{"formula": "InZr2Te4", "sg": "C2/m", "xc": "r²SCAN", "difference in %R between polarizations (λ = 555 nm) [points]": 12}